Computed values

Ta3VO6 in P1
functional: DFT (PBE)
magnetic moment per formula unit: 0.00 μB

Cs3Au3P2 in R-3m
functional: r2SCAN meta-GGA
magnetic moment per formula unit: 0.00 μB

Hf5HgF2 in P3m1
functional: r2SCAN+rVV10
magnetic moment per formula unit: 0.00 μB

lutetium borate in P6_322
functional: r2SCAN meta-GGA
magnetic moment per formula unit: 0.00 μB

Co4Ni3Cu5 in Pmm2
functional: DFT (PBE)
remark: another spin order may be lower
magnetic moment per formula unit: 8.19 μB

Na2NiP in Cmcm
functional: r2SCAN meta-GGA
remark: the magnetic order is undecided
magnetic moment per formula unit: 0.77 μB

CaMg2NpO6 in R3
functional: r2SCAN meta-GGA
magnetic moment per formula unit: 1.0 μB

CrGa in Fd-3m
functional: mBEEF
magnetic moment per formula unit: 0.00 μB

Li5Tc3O13 in P63
functional: r2SCAN meta-GGA
magnetic moment per formula unit: 0.00 μB

TiNbIn2 in P4/mmm
functional: r2SCAN meta-GGA
magnetic moment per formula unit: 0.00 μB

SrSn2O5 in Pnma
functional: r2SCAN+rVV10
magnetic moment per formula unit: 0.00 μB

Mg3Te2I2 in Pmn2_1
functional: r2SCAN+rVV10
magnetic moment per formula unit: 0.00 μB

FePt4 in I4/m
functional: r2SCAN meta-GGA
magnetic moment per formula unit: 4.8 μB

Cs20BiAs3S16F8 in Amm2
functional: HSEsol
magnetic moment per formula unit: 0.00 μB

CoNiCu3 in Cm
functional: DFT (PBEsol)
remark: another spin order may be lower
magnetic moment per formula unit: 1.62 μB

Cu2MnGeO4 in I-4
functional: r2SCAN+U
remark: the magnetic order is undecided
magnetic moment per formula unit: 5.00 μB